{"formula": "Ti₂CuAl", "sg": "P4/mmm", "xc": "MACE-MPA-0 (machine-learned potential)", "remark": "without LO-TO splitting", "highest zone-center phonon frequency [cm⁻¹]": 318}